Simulation summary

1. triclinic In4BiSb3S4 (P1): HSE06+D3(BJ) volume 27.4 Å³ per atom
2. orthorhombic YIrSi (Pnma): r2SCAN meta-GGA volume 17.9 Å³ per atom
3. cubic Nb6VGa (Pm-3): r2SCAN meta-GGA shear modulus 70.2 GPa, Young's modulus 185 GPa, Poisson ratio 0.32, density 8.17 g/cm³, hydrostatic bulk modulus 172 GPa, universal anisotropy index 0.11
4. orthorhombic NpOCl2 (Immm): HSE06 hybrid DFT theoretical band gap 3.48 eV
5. monoclinic Ni2Te3O8(110) slab (C2/c): r2SCAN meta-GGA surface ionization energy 5.80 eV
6. orthorhombic NbSi2 (Cmcm): r2SCAN meta-GGA density 5.495 g/cm³, mean distance to the nearest neighbour 2.516 Å, lattice constant a 3.542 Å, lattice constant c 3.568 Å, mean distance from the Nb site to its 10 nearest neighbours 2.712 Å [experiment: NbSi2 (P6222): density = 5.659 g/cm³ (X-ray)]
7. tetragonal BaCd2Ge2 (I4/mmm): r2SCAN meta-GGA mean Bader charge (Ba) 1.27 e, mean Bader charge (Cd) 0.08 e, mean Bader charge (Ge) -0.72 e
8. brannerite-type CuV2O6(201) slab (C2/m): r²SCAN+U+rVV10 surface energy 0.70 J/m²